First-principles data

| compound | symmetry | system | theory | remark | result |
|---|---|---|---|---|---|
| InAl<sub>3</sub>Sb<sub>4</sub> | P-43m | Al 2p, reference: aluminium, in space group 225 | r²SCAN | - | binding energy with respect to the top of the valence band 72.94 eV; XPS binding energy shift 0.24 eV; initial-state contribution to the core-level shift -0.12 eV; screening contribution to ΔE<sub>B</sub> 0.36 eV |
| La<sub>2</sub>GeI<sub>2</sub> | R-3m | - | HSE06 with spin–orbit coupling | - | undoped a-axis Seebeck coefficient at 300 K -616 μV K⁻¹; undoped a-axis Seebeck coefficient at 600 K -342 μV K⁻¹; undoped a-axis Seebeck coefficient at 900 K -239 μV K⁻¹; undoped c-axis Seebeck coefficient at 300 K 671 μV K⁻¹ |
| Sr<sub>2</sub>MgTeO<sub>6</sub> | C2/m | - | HSE06+BSE | - | binding energy of the first direct exciton 0.751 eV; refractive index at λ = 589 nm from the Bethe–Salpeter equation 1.936 |
| Li3Y(BO3)2 | P21/c | at 300 K | r²SCAN | - | phonon frequency below which 50% of the heat is carried 65 cm-1; phonon frequency below which 90% of the heat is carried 167 cm-1 |
| GaSiAsO<sub>5</sub> | P1 | - | r2SCAN+rVV10 | - | V/N 12.9 Å³/atom |
| BaSr<sub>2</sub>As<sub>2</sub> | P-3m1 | Sr interstitial | HSE06 | further charges may be stable | transition level ε(+1/+2) measured from the VBM 1.84 eV; transition level ε(+1/+2) measured down from the CBM 0.18 eV; transition level ε(0/+1) measured from the VBM 1.98 eV; transition level ε(0/+1) measured down from the CBM 0.04 eV |
| MgYAu<sub>2</sub> | P4/mmm | - | HSE06 | - | V/N 20.6 Å³/atom |
| LaCuBr<sub>4</sub> | C2/c | - | r2SCAN+rVV10 | - | bromine 4p band centre (filled states only, valence band top at zero) -3.23 eV |
| Zr<sub>2</sub>S | Pnma | - | r²SCAN | - | Bader volume averaged over Zr sites 17.6 Å³; Bader volume averaged over S sites 20.6 Å³ |
| Ba2YO3F | P4/nmm | holes | r2SCAN with spin–orbit coupling | - | maximum power factor per unit relaxation time (PF/τ) at 300 K 13 ×10¹⁰ W/(m K² s); maximum power factor per unit relaxation time (PF/τ) at 600 K 33 ×10¹⁰ W/(m K² s); maximum power factor per unit relaxation time (PF/τ) at 900 K 41 ×10¹⁰ W/(m K² s) |
| orthorhombic dicobalt phosphide | - | - | r²SCAN | - | stiffness matrix element C<sub>44</sub> 117 GPa; stiffness matrix element C<sub>55</sub> 78.1 GPa; stiffness matrix element C<sub>66</sub> 98.3 GPa |
| La<sub>2</sub>HgC<sub>2</sub> | C2/c | - | r²SCAN | - | bare intraband plasma frequency ħω_p 2.31 eV; smallest principal value of unscreened ħω_p 2.11 eV; energy of the lowest plasmon mode 11.28 eV; plasmonic quality factor −ε<sub>1</sub>/ε<sub>2</sub> at 633 nm 0.45; solar absorptance of an opaque sample 45 %; VLT (10 nm film) 43 % |
| CsRu(SO<sub>4</sub>)<sub>2</sub> | C2/m | - | r²SCAN | - | magnitude of the Ru quadrupole coupling constant 186 MHz; max. NQR freq. (Ru) 52.3 MHz; sulfur electric field gradient (V<sub>zz</sub>) -2.44 ×10²¹ V/m²; S quadrupolar asymmetry parameter η<sub>Q</sub> 0.10; magnitude of the S quadrupole coupling constant 4.10 MHz; max. NQR freq. (S) 2.05 MHz |
| MgRhIn | P4<sub>2</sub>/mmc | - | r²SCAN | - | density of states at the Fermi energy 0.31 per eV per atom |
| TlNiIO6 | P312 | - | r²SCAN | - | N(E<sub>F</sub>) with SOC 0.06 per eV per atom |
| Ba6Co2ON6 | R-3 | - | r²SCAN | - | calculated band gap E<sub>g</sub> 0.00 eV |